DFT results

r²SCAN + spin-orbit coupling run on chalcopyrite copper aluminium ditelluride, negative charge carriers (e⁻) finished: highest power factor over relaxation time (300 K) = 28 ×10¹⁰ W/(m K² s), highest power factor over relaxation time (600 K) = 80 ×10¹⁰ W/(m K² s), highest power factor over relaxation time (900 K) = 130 ×10¹⁰ W/(m K² s)
HSE06 + spin-orbit coupling run on MgAlO(PO4) [P21/c], electrons finished: Seebeck coefficient at 900 K (doping 1e+18 per cm³) = -546 μV/K, Seebeck coefficient at 900 K (doping 1e+19 per cm³) = -349 μV/K, Seebeck coefficient at 900 K (doping 1e+20 per cm³) = -165 μV/K
DFT (r2SCAN) run on magnesiocoulsonite (MgV2O4), biaxially strained by +3% in the (001) plane, cell otherwise fixed (remark: not the ground state; doubtful: the result may have an error that comes from the set-up or the analysis) finished: lowest optical phonon at the zone centre (negative if imaginary) = -1459 cm⁻¹
RPA+ on HSE06's orbitals run on polar orthorhombic hafnium(IV) oxide, migration of the N_O–V_O pair, q = +1 (remark: this method missed its lab check) finished: migration barrier (along [0 0 1]) = 1.31 eV